First-principles data

With PET-OMAD-S (machine-learned potential), we obtain for orthorhombic Ti₂PtPd₃ [Pmm2, No. 25] a unit-cell volume of 88.69 Å³ and a number of formula units Z of 1. Calculations on Ga3AlO6 [I41/amd] with HSE yield a unit-cell volume (80 atoms) of 830.4 Å³. Calculations on cubic Mg₃ZnO₄ [Pm-3m, No. 221] with r²SCAN yield a unit-cell volume (8 atoms) of 75.06 Å³. With SevenNet-0 (machine-learned potential), we obtain for Ba2CuAl7 [P-4m2] a unit-cell volume (10 atoms) of 231.8 Å³. With r²SCAN, we obtain for trigonal Ca₂Pt₁₂Si₇ [P-3, No. 147] a unit-cell volume of 331.6 Å³ and a number of formula units Z of 1. Calculations on tetragonal Na₂NiSnTe₄ [I-4, No. 82] with AM05+U yield a unit-cell volume of 483.3 Å³ and a number of atoms in the cell of 16. Calculations on monoclinic Au₈Zn₃ [C2/m, No. 12] with AM05 yield a unit-cell volume of 356.3 Å³, a number of atoms in the cell of 22 and a volume per atom of 16.19 Å³. Calculations on SrLaAsS [R3m] with HSE yield a unit-cell volume (hexagonal axes, Z = 3) of 346.2 Å³. Calculations on orthorhombic YbAg [Pnma, No. 62] with r²SCAN yield a unit-cell volume (Z = 4) of 201.6 Å³. Calculations on monoclinic Au₃Cu₇ [C2/m, No. 12] with PET-OMAD-S (machine-learned potential) yield a unit-cell volume of 262.0 Å³ and a number of atoms in the cell of 20. With r²SCAN, we obtain for cubic Mo₆GaGe [Pm-3, No. 200] a unit-cell volume (8 atoms) of 120.7 Å³. With r²SCAN, we obtain for orthorhombic BaPbAl₄B₄O₁₄ [Amm2, No. 38] a unit-cell volume of 560.2 Å³ and a number of formula units Z of 2. Calculations on monoclinic NiHfF₇ [P2/c, No. 13] with r2SCAN+rVV10 yield a unit-cell volume of 206.8 Å³ and a number of atoms in the cell of 18. With SevenNet-0 (machine-learned potential), we obtain for trigonal VAlBi [P3₁12, No. 151] a unit-cell volume of 173.5 Å³, a number of formula units Z of 3 and a volume per atom of 19.28 Å³. With r²SCAN, we obtain for Li2CuVS4 [P-42m] a unit-cell volume of 188.4 Å³ and a number of atoms in the cell of 8. Calculations on epsilon-Ti2N [P42/mnm] with GGA-PBEsol yield a unit-cell volume (Z = 2) of 72.18 Å³ and a volume per atom of 12.03 Å³.